First-principles data

GaCsH3 (P-3m1) / r2SCAN / crystal density 3.14 g/cm3 / E_coh 2.37 eV atom⁻¹
CsNbP2O8 (C2/m) / r2SCAN / crystal density 3.40 g/cm3